## SiO2(amorphous)/HfO2(largely crystalline) with a layer of 75% Nb–25% Li mixed oxide
r²SCAN results
remark: a learned potential made the glass
threshold shift: -0.380 V
added thickness: 2.716 Å
energy per cation from its crystalline oxide: -0.160 eV

## amorphous SiO2/HfO2 gate stack with 75% Ba–25% Al oxide dipole layer
r²SCAN results
remark: a learned potential made the glass
threshold shift: -1.10 V
added thickness: 2.83 Å
energy per cation from its crystalline oxide: -1.11 eV

## amorphous-SiO2/mostly crystalline HfO2 interface with a layer of gadolinium oxide
r²SCAN results
remark: a learned potential made the glass
threshold shift: -0.396 V
added thickness: 2.645 Å
energy per cation from its crystalline oxide: -0.181 eV